First-principles data

Q: What does r2SCAN+D4 give for SbBr2F (space group P21)?
A: The magnetic moment is 0.00 μB/formula unit.

Q: What does r2SCAN+rVV10 give for BeCdSi2As4 (space group Pc)?
A: The magnetic moment is 0.00 μB/formula unit.